Calculated properties

At the PET-OMat-S (machine-learned potential) level, MnNi₂Al₃ (space group P4/mmm) shows a volume of the conventional unit cell of 74.28 Å³, a number of atoms in the cell of 6 and a volume per atom of 12.38 Å³.
At the PBEsol level, AuCu₃Sn₄ (space group P-3m1) shows a unit cell volume (Z = 1) of 154.3 Å³ and a volume per atom of 19.29 Å³.
According to r2SCAN, PdPt₄Ni₃ (space group I4/mmm) (remark: doubtful) has a volume of the conventional unit cell (16 atoms) of 218.6 Å³.
At the SevenNet-0 (machine-learned potential) level, InGa₅As₃Sb₃ (space group Cm) shows a unit cell volume (Z = 2) of 665.3 Å³.
At the MACE-MPA-0 (machine-learned potential) level, InAl4NAs4 (space group Imm2) shows a unit-cell volume of 421.4 Å³ and a number of formula units Z of 2.
At the r²SCAN+SOC level, Sc₄GeBiTe₂ (space group P2/m) shows a cell volume (Z = 1) of 198.9 Å³.
According to HSE06, PdSn₂ (space group Fm-3m) has a unit cell volume (12 atoms) of 271.2 Å³ and a volume per atom of 22.60 Å³.
According to MS1, Ta₄WCr (space group P4/mmm) has a volume of the unit cell (Z = 1) of 97.42 Å³.
At the EAM (force field) level, Co₂NiPd (space group P4/nmm) shows a unit cell volume (8 atoms) of 96.60 Å³.
At the PBEsol level, LiIr (space group P-6m2) shows a unit cell volume of 26.31 Å³ and a number of atoms in the cell of 2.
At the PET-OMat-S (machine-learned potential) level, D019 Fe₃Ge shows a cell volume V (8 atoms) of 95.56 Å³.
According to LDA, Zr₄Ni₃Ir (space group Pmm2) has a unit cell volume of 130.2 Å³ and a number of atoms in the cell of 8.
According to rigid-ion Morse (force field), Sr₂GeO₄ (strontium orthogermanate) (space group I4/mmm) has a unit cell volume of 184.0 Å³ and a number of atoms in the cell of 14.
At the PBEsol level, Sr23BeHf4O32 (space group Cm) shows a unit cell volume (Z = 2) of 2029 Å³.
According to r2SCAN, ZrPtGe (space group Pnma) has a unit-cell volume of 205.5 Å³ and a number of atoms in the cell of 12.
At the r²SCAN+rVV10 level, CsLaCl₄ (space group Pnma) shows a cell volume V (24 atoms) of 696.5 Å³.